Task: estimate the r2SCAN0 result for orthorhombic PbBr2.
Answer: conventional cell volume (12 atoms) 377.4 Å³

Task: estimate the PBEsol result for Pb4BiSbBr2 in P2/m, monoclinic.
Answer: unit cell volume 262.8 Å³ and number of atoms in the cell 8

Q: What does r2SCAN give for defect chalcopyrite ZnGa2Se4 in I-4?
A: The volume of the conventional unit cell is 338.9 Å³ and the number of formula units Z is 2.

Task: estimate the WC result for hcp Co in P63/mmc, hexagonal.
Answer: unit-cell volume 20.84 Å³ and number of atoms in the cell 2

Task: estimate the r2SCAN result for Ni2Cu3Bi in P4/nmm, tetragonal.
Answer: unit cell volume 177.8 Å³ and number of formula units Z 2

Q: What does PBEsol give for ZrTa2Ru in P4mm, tetragonal?
A: The volume of the unit cell is 69.35 Å³ and the number of atoms in the cell is 4.

Q: What does r2SCAN+rVV10 give for Cu3SF in Pnma?
A: The volume of the conventional unit cell (20 atoms) is 258.2 Å³.

Task: estimate the HSE06 result for Lu7HfW8O32 in C2, monoclinic.
Answer: cell volume (96 atoms) 1121 Å³

Q: What does PBE give for ZrSiO4 in C2221, orthorhombic?
A: The unit cell volume (48 atoms) is 1031 Å³ and the volume per atom is 21.48 Å³.

Task: estimate the r2SCAN result for YTlSe2 in P63/mmc, hexagonal.
Answer: conventional cell volume (8 atoms) 233.1 Å³ and volume per atom 29.14 Å³

Task: estimate the r2SCAN result for LuScMn4C4 in F222, orthorhombic.
Answer: volume of the conventional unit cell 432.0 Å³, number of atoms in the cell 40 and volume per atom 10.80 Å³

Task: estimate the PBEsol result for KCaAs in P4/nmm, tetragonal.
Answer: unit cell volume (Z = 2) 194.3 Å³

Q: What does r2SCAN+rVV10 give for r-BS in R-3m?
A: The conventional cell volume (hexagonal axes) is 164.0 Å³, the number of formula units Z is 6 and the volume per atom is 13.67 Å³.

Task: estimate the r2SCAN result for NbNi15Si4 in P4/mmm.
Answer: volume of the conventional unit cell (Z = 1) 214.8 Å³

Task: estimate the r2SCAN result for RbCaCl3 in Cmcm, orthorhombic.
Answer: unit cell volume (20 atoms) 583.8 Å³ and volume per atom 29.19 Å³

Task: estimate the LDA result for Sr2ZrSnO6 in P4/mmm, tetragonal.
Answer: cell volume (10 atoms) 134.5 Å³

Task: estimate the r2SCAN+U result for CsPbMoF6 in F-43m, cubic.
Answer: cell volume (Z = 4) 736.6 Å³ and volume per atom 20.46 Å³

Q: What does r2SCAN give for Mg5Ag3 in I4/mcm?
A: The unit cell volume is 616.0 Å³, the number of atoms in the cell is 32 and the volume per atom is 19.25 Å³.

Task: estimate the PBEsol result for In2ScAlAs4 in P3m1, trigonal.
Answer: unit cell volume (Z = 1) 214.1 Å³ and volume per atom 26.77 Å³

Q: What does SevenNet-l3i5 (machine-learned potential) give for Cd3HgSe4 in Pmm2, orthorhombic?
A: The cell volume is 241.4 Å³, the number of formula units Z is 1 and the volume per atom is 30.17 Å³.

Task: estimate the PET-OMat-S (machine-learned potential) result for Cd2STe in P-4m2.
Answer: volume of the unit cell 123.9 Å³, number of formula units Z 1 and volume per atom 30.99 Å³

Q: What does PBEsol give for PdAs2O6 in P-31m?
A: The cell volume is 94.68 Å³ and the number of atoms in the cell is 9.

Q: What does PBE give for Na2Bi2SO3 in Imm2, orthorhombic?
A: The cell volume is 330.0 Å³ and the number of formula units Z is 2.

Q: What does r2SCAN give for Ca3La(BO3)3 in Ama2, orthorhombic?
A: The unit cell volume is 818.6 Å³, the number of formula units Z is 4 and the volume per atom is 12.79 Å³.